Compound  Space group  Case  Functional  Remark  Result
silver copper manganese oxide Ag2CuMnO4  P2/m  -  r²SCAN+U  -  energy above the hull (EAH) 51 meV atom⁻¹; crystallographic density D_x 6.96 g/cm3
4H-SnS2  P63mc  Ga on Sn's site  HSE06  further charges may be stable  (-/+) level relative to the valence band maximum 0.68 eV; (-/+) level's depth below the conduction band minimum 1.48 eV
Ag2GeMgS4  I-4  -  r2SCAN  -  rms vibrational amplitude of sulfur in the c direction at 298 K 0.131 Å; root mean square atomic displacement (S, ⊥ c, 298 K) 0.120 Å
Pt-Cu compound Pt5Cu4  P1  neutral missing Pt atom (site 2 of 5), supercell size: 36 atoms, chemical potential limit: Pt-rich  r2SCAN  -  formation enthalpy 1.28 eV
Y-Th-Pd compound YThPd2  Amm2  -  r2SCAN  -  Drude plasma energy ħΩ_p 3.96 eV; RMS Fermi velocity 3.98 ×10⁵ m/s; ρλ 13.6 ×10⁻¹⁶ Ω m²; lowest Drude plasma frequency 3.47 eV; maximum plasma frequency 4.53 eV; ρλ product along the best axis 10.6 ×10⁻¹⁶ Ω m²
calcium magnesium nitride Ca2MgN2  P21/c  -  HSE06  -  calculated smallest direct band-gap energy E_g,dir 2.42 eV; calculated band-gap energy (incl. SOC) 2.42 eV
Fe2O7P2  C2/m  -  r²SCAN+U  -  ⟨V_Bader⟩(Fe) 10.5 Å3; ⟨V_Bader⟩(P) 2.7 Å3; ⟨V_Bader⟩(O) 13.7 Å3
yttrium copper telluride Y7Cu3Te12  P1  -  r²SCAN+rVV10  -  calculated energy gap 0.66 eV
Ba-Sr-Mg compound BaSr2Mg2  Cmcm  -  r2SCAN  -  Bader partial charge averaged over Ba sites 0.85 e; Bader partial charge averaged over Sr sites 0.76 e; Bader partial charge averaged over Mg sites -1.18 e
MgSb  Pbca  -  r²SCAN+rVV10  -  F_vib(50 K) 28 meV atom⁻¹; F_vib(100 K) 22 meV atom⁻¹; F_vib(200 K) 0.0 meV atom⁻¹; F_vib(298 K) -34 meV atom⁻¹; F_vib(600 K) -180 meV atom⁻¹; F_vib(1000 K) -433 meV atom⁻¹
cubic TiC(100) on top of cubic BaSnO3(110), fit 3  -  -  r²SCAN+rVV10  -  shortest nearest-neighbor distance across the interface 1.39 Å; interfacial dipole -0.0652 eV
Zr-Ti-Mo-Mn compound ZrTiMoMn3  P63mc  -  r2SCAN  -  crystallographic density D_x 7.08 g/cm3; cohesive energy per atom 4.37 eV per atom; density of states at the Fermi energy 0.99 per eV per atom
melt-quenched amorphous SrTiO3  -  Ta substituting for Ti, site-averaged  HSE06  this method missed its lab check; a learned potential made the glass; only 2 of 6 sites gave a value  vertical CTL (-1 → 0) vs. VBM 3.24 eV; E_CBM − ε_vert(-1→0) 1.75 eV
NiPS  P21/c  -  r2SCAN  -  Bader partial charge averaged over Ni sites 0.39 e; Bader partial charge averaged over P sites 0.22 e; Bader partial charge averaged over S sites -0.61 e
Cl2FSrTl  P21/m  using the TlCdFCl2 cell parameters  rVV10  -  frequency of the lowest Γ-point optical mode (negative values denote imaginary frequencies) 35.49 cm⁻¹
radium mercury fluoride RaHgF5  Immm  -  r2SCAN  -  heat of formation -2.42 eV per atom
B4La5N9  Pbcm  -  r²SCAN shifted to the HSE06 gap  -  calculated onset–gap separation (E_onset − E_gap) 0.47 eV; energy at which direct absorption first reaches 10 per micrometre 3.36 eV; direct absorption coefficient at 589 nm 0.00 per μm; ideal solar cell efficiency η (thickness L = 0.5 μm, direct absorption) 9.0 %
Al2Cs2P2S  C2/m  (001)-plane biaxial strain: -1%  HSE12s+SOC  -  calculated energy gap 2.54 eV
AcOBr  P4/nmm  -  r2SCAN  -  elastic tensor component C11 121 GPa; elastic tensor component C12 43.2 GPa; elastic tensor component C13 40.3 GPa; elastic tensor component C33 51.8 GPa; elastic tensor component C44 31.0 GPa; elastic tensor component C66 52.2 GPa
Ti-Cu compound TiCu5  Cmmm  -  BEEF-vdW  -  electronic DOS in a window of about ±0.4 eV centered on the Fermi energy 0.761 states/eV per atom
La2Co2O5  Pbam  -  MACE-MPA-0 (machine-learned potential)  doubtful: it relaxed to a cell whose proportions differ from the given one's by over 8%  polycrystalline shear modulus in the Voigt-Reuss-Hill approximation 28.16 GPa; Young's modulus (Voigt–Reuss–Hill average) 77.50 GPa; Poisson's ratio (Voigt–Reuss–Hill average) 0.376; isotropic aggregate V_P 4.624 km s⁻¹; aggregate shear-wave velocity V_S 2.059 km s⁻¹; Debye temperature from elastic constants 292.6 K
rubidium potassium vanadium fluoride Rb2KVF6  P-1  -  r²SCAN+U  -  effective mass of holes at an angle of 8° to [110] 49 m0
La2MgO2Se2  P-4m2  -  r2SCAN  -  constant-volume specific heat (Cv, 298 K) 0.317 J/(g K)
sodium calcium tantalum oxide Na3Ca2TaO6  Fddd  (103) face  r2SCAN  on (103), nearest to O  E_a(H2(g) dissociative adsorption, r2SCAN) 0.05 eV; activation barrier E_a for H2(ads) dissociation calculated with the r2SCAN functional 0.13 eV; H2 dissociation TS energy (r2SCAN) 0.05 eV